| crystal | symmetry | theory | remark | result |
|---|---|---|---|---|
| calcite-type iron(III) borate | - | revTPSS | in its own antiferromagnetic order | net magnetic moment μ 0.0 μ_B/atom |
| monoclinic Ni₂Pd₂Sb₄Zr₃ | No. 6 | r2SCAN meta-GGA | - | number of electrons in occupied 5s states per Sb atom 1.5; DOS-weighted average of E − E_F over occupied Sb 5s states -10.35 eV; number of electrons in occupied 5p states per Sb atom 3.6; DOS-weighted average of E − E_F over occupied Sb 5p states -3.77 eV |